| Crystal | Symmetry | Theory | Result |
|---|---|---|---|
| alpha-vanadium hemicarbide | - | r2SCAN+D3 | volume of the unit cell (Z = 4) 127.7 Å³ |
| TiNi8 | I4/mmm | EAM (force field) | volume of the unit cell (Z = 2) 205.8 Å³ |
| B2 InLa | - | HSEsol+SOC | volume of the unit cell (2 atoms) 59.59 Å³ |
| Al₂Ti₄CO | Pmma | DFT (r2SCAN) | volume of the unit cell 212.8 Å³; number of atoms in the cell 16 |
| MgTe | F-43m | DFT (r2SCAN) | volume of the unit cell 270.6 Å³; number of atoms in the cell 8 |
| YMn3O5 | P63/mmc | DFT (r2SCAN) | volume of the unit cell 230.8 Å³; number of formula units Z 2; volume per atom 12.82 Å³ |
| Ru₂TaSc | Fm3̄m | PET-MAD-S 1.6 (machine-learned potential) | volume of the unit cell 256.4 Å³; number of atoms in the cell 16; volume per atom 16.03 Å³ |
| Cs5SeCl3 | P-62m | DFT (LDA) | volume of the unit cell (9 atoms) 482.4 Å³ |
| Ag2Ti2VO6(PO4) | P21 | r2SCAN+rVV10 | volume of the unit cell 384.3 Å³; number of atoms in the cell 32; volume per atom 12.01 Å³ |
| TaZrF₆ | I4/mmm | DFT-PBE | volume of the unit cell 289.1 Å³; number of formula units Z 2; volume per atom 18.07 Å³ |
| MnZn₆O₈ | Fm3̄m | DFT (r2SCAN) | volume of the unit cell (Z = 4) 613.8 Å³ |
| Li3BaGaTe4 | P-43m | PET-OMAD-S (machine-learned potential) | volume of the unit cell (Z = 1) 293.1 Å³ |
| AlMo₂Nb | Fm3̄m | DFT (r2SCAN) | volume of the unit cell (16 atoms) 254.4 Å³ |
| TlPbNaBr₆ | P312 | DFT (r2SCAN) | volume of the unit cell 308.2 Å³; number of atoms in the cell 9 |
| perovskite caesium cadmium fluoride | - | PBE+D4 | volume of the unit cell (Z = 1) 93.21 Å³ |
| ordered GeS₀.₅Se₀.₅ | R3̄m | PET-MAD-S 1.6 (machine-learned potential) | volume of the unit cell (hexagonal axes) 253.8 Å³; number of atoms in the cell 12; volume per atom 21.15 Å³ |